First-principles data

Within r2SCAN+rVV10, NiBi2 in P-3m1 is found to have a cell volume per atom of 24.4 Å^3/atom.

Within r2SCAN+U, FeHfSbO6 in P42nm (at 300 K) is found to have a κL of 12 W m-1 K-1, a lattice thermal conductivity κl in the absence of isotopic disorder of 12 W m-1 K-1, a lattice thermal conductivity including grain-boundary scattering (100 nm grains) of 6.6 W m-1 K-1, a phononic thermal diffusivity of 4.3 mm²/s, a volumetric heat capacity at constant volume of 2.68 MJ/(m³ K) and a heat-capacity-weighted anharmonic linewidth (% of frequency) of 1.5.

Within r2SCAN+rVV10, RbAgMg2Br6 in C2/c is found to have a Mg–Br nearest-neighbor distance of 2.47 Å, an Ag–Br nearest-neighbor distance of 2.63 Å and a Rb–Br nearest-neighbor distance of 3.27 Å.

Within DFT (r2SCAN), Ca4RhAu in P4/mmm is found to have a mean net atomic charge of Ca from Bader analysis of 1.24 e, a mean net atomic charge of Rh from Bader analysis of -2.69 e and a mean net atomic charge of Au from Bader analysis of -2.26 e.